According to HSEsol, rhombohedral RbMoBr6 (R-3m) has a net magnetic moment of 1.00 μB/formula unit.
At the DFT-PBEsol level, VRuPdAu (Pmmm) shows a net moment per formula unit of 0.36 μB.
At the DFT-r2SCAN level, trigonal NaAl3Ge2O9 (P-3) shows a net magnetic moment of 0.00 μB/formula unit.
According to DFT-HSE06, rhombohedral MgCdO2 (R-3m) has a total moment μ_tot of 0.00 μB per formula unit.
According to DFT-r2SCAN, cubic MnRhPtZn (F-43m) has a magnetic moment per formula unit of 0.00 μB.
At the DFT-r2SCAN level, tetragonal Mn2AlSi (I4/mmm) shows a total spin moment of 0.00 μB per formula unit.
According to PBE+U, monoclinic V7AgO12 (C2/m) has a total magnetic moment per formula unit of 0.00 μB.
According to r2SCAN+rVV10, monoclinic GaMoTe2 (C2/m) has a magnetic moment of 0.00 μB/formula unit.
At the PBE+U level, tetragonal Rb4Cu3VF12 (I4/mmm) (remark: another spin order may be lower) shows a total magnetic moment of 1.22 μB per formula unit.
According to TM, tetragonal FePd6Au (P4/mmm) has a total spin moment per formula unit of 4.91 μB.
According to DFT-r2SCAN, rhombohedral Fe6CoGe (R-3m) has a total moment μ_tot of 17.65 μB per formula unit.
At the DFT-r2SCAN level, LaCuO3 (Pm-3m) shows a net magnetic moment of 0.00 μB/formula unit.